First-principles data

Calculations on TaPd<sub>2</sub>Pt (space group P4/mmm) (at the lattice parameters of VPd<sub>2</sub>Pt) with HSE06 yield a theoretical band gap E<sub>g</sub> of 0.0 eV.
With HSE06, we obtain for GaAsO<sub>4</sub>·H<sub>2</sub>O (space group C2/c) a theoretical band gap E<sub>g</sub> of 5.2 eV.